Computed values

| compound | symmetry | case | theory | remark | result |
|---|---|---|---|---|---|
| Rh2WO6 | P42/mnm | - | r2SCAN meta-GGA | - | average QTAIM charge of Rh 1.51 e; average QTAIM charge of W 3.09 e; average QTAIM charge of O -1.02 e |
| Nb3TiMo4 | P4/mmm | - | r2SCAN meta-GGA | - | density of electronic states g(E) within roughly 0.2 eV on either side of the Fermi level 0.911 states/eV per atom |
| ordered W0.25Mo0.75S0.25Se1.75 | P3m1 | 4.5 GPa | HSE06+D3(BJ) | - | calculated energy gap 0.75 eV |
| GaN | - | Cl migration by the interstitial mechanism, wurtzite, charge -1 | HSE06 hybrid DFT | this method missed its lab check | migration barrier in the (0 0 1) plane 1.11 eV |
| Ca2ZnSb2 | C2/m | - | HSE06 hybrid DFT | - | volume 27.7 Å^3/atom |
| NiPt(BO3)2 | R-3 | - | r2SCAN+U | - | electron effective mass 3.30 m₀ |
| TiV2 | - | (10-10) film, about 13 Å thick, with Ta for the outermost V | HSE06 hybrid DFT | - | calculated energy gap 0.00 eV |
| Pt4SO3 | I-42m | - | AM05 | doubtful: it includes the strain energy of another functional's geometry | ΔEf -0.29 eV per atom |
| RbNbO3 | P4mm | - | PBEsol, with the gap widened to HSE06's | - | high-frequency dielectric constant with the band gap corrected to the HSE06 value 3.7; static permittivity εs (HSE06-corrected band gap) 31.0 |
| Mg2ZnP2 | P3m1 | Eu on Zn's site, in the growth that favours it most | r2SCAN with HSE06 band edges | - | formation energy for EF in the middle of the band gap 2.24 eV |
| CrMnIr6 | P4/mmm | - | r2SCAN+SOC | - | mL(Cr) with spins along the c direction 0.063 Bohr magnetons; mL(Mn) with spins along the c direction 0.100 Bohr magnetons; orbital moment of Cr for a-axis magnetisation 0.081 Bohr magnetons; orbital moment of Mn for a-axis magnetisation 0.081 Bohr magnetons |
| (100) RhAl8 surface | I4/mmm | 16.8 Å slab | r2SCAN meta-GGA | - | work function 3.99 eV |
| junction between SrHfO3 and KNbO3, strained to NdScO3 (001) | - | - | a dielectric-dependent hybrid+SOC | - | valence band offset Ev(SrHfO3) − Ev(KNbO3) -0.504 eV; calculated bandgap of SrHfO3 6.321 eV; calculated bandgap of KNbO3 2.856 eV |
| BaSrLaWO6 | P-1 | - | r2SCAN+U | - | rigidity modulus 47.8 GPa; Young's modulus 128 GPa; Poisson ratio (ν) 0.34; crystal density 6.87 g/cm3; inverse volume compressibility 129 GPa; universal anisotropy 0.52 |
| SrLaFeO4 | I4mm | - | r2SCAN+U | without LO-TO splitting | ω_max(Γ) 627 cm-1 |
| La5RuSe4 | I4/m | - | HSE06 hybrid DFT | - | calculated energy gap 0.00 eV |
| V5Mo3 | P4/mmm | - | r2SCAN meta-GGA | - | width of the hyperbolic region 0.00 eV; mean interband ε″ (800–2500 nm) 42 |
| Cd2OS | I-42d | O diffusion via vacancies, ion charge: -2, path: the easiest | HSE06 on a learned potential's paths | - | barrier height for migration 1.75 eV |
| NaSr3PtO6 | R-3c | - | r2SCAN meta-GGA | - | Pt 5d orbital occupancy per atom 7.4; band center ε_5d − EF of occupied Pt states -4.40 eV; O 2p orbital occupancy per atom 5.1; band center ε_2p − EF of occupied O states -2.32 eV |
| AgCuInCl6 | C2 | - | HSE06 hybrid DFT | - | calculated minimum direct band gap 1.99 eV |
| SrMg5 | P4/mmm | - | r2SCAN+SOC | - | density of electronic states g(E) within roughly 0.4 eV on either side of the Fermi level 0.466 states/eV per atom |
| CaAg2La | Fm-3m | - | r2SCAN meta-GGA | - | calculated energy gap 0.00 eV |
| C2HgN2Se2 | P21/c | uniaxial strain ε = -3% along [010] | HSE06+BSE | - | ground-state direct-exciton binding energy 0.963 eV; spectral position of the lowest-energy bright exciton 2.634 eV |
| Sr2VO(AsO4)2 | Cc | - | r2SCAN+U shifted to the HSE06 gap | - | refractive index (589 nm, 19° from c) 1.84; real part of the refractive index for E ∥ b at 589 nm 1.85; refractive index at 589 nm in a direction 50° from the a axis 1.93 |
| Heusler Ru2MnGa | Fm-3m | - | PBE+D3 | in its own antiferromagnetic order | magnetic moment 0.00 Bohr magnetons per atom |
| Y5Si1.5In1.5 | P63/mcm | substitutionally disordered alloy | r2SCAN meta-GGA | - | ΔEf -0.64 eV per atom |
| C28H26N2Te2 | P-1 | - | r2SCAN+rVV10 | - | calculated energy gap 1.42 eV |
| RbVO2(IO3)2 | P-1 | - | r2SCAN meta-GGA | - | Rb 4p orbital occupancy per atom 6.0; centre of gravity of the occupied Rb 4p states with respect to the top of the valence band -8.03 eV; V 3d orbital occupancy per atom 2.9; centre of gravity of the occupied V 3d states with respect to the top of the valence band -2.90 eV; I 5p orbital occupancy per atom 2.2; centre of gravity of the occupied I 5p states with respect to the top of the valence band -4.96 eV |
| CuAgIn2 | Imm2 | - | r2SCAN meta-GGA | - | lightness (L*) 88; a* 1; color parameter b* -2; chroma (C*ab) 2 |
| ThCr2Si2-type LaIr2Si2 | - | - | r2SCAN meta-GGA | - | interband contribution to ε2 at 3 eV 13; interband contribution to ε2 at 5 eV 10 |
| T′-La2PdO4 | I4/mmm | (103) surface, ending in half a plane of O over O and La | r2SCAN meta-GGA | - | surface energy γ 1.03 J/m2 |
| YNiHgGe2 | I-4m2 | - | optB86b-vdW | - | ΔEf -0.32 eV per atom |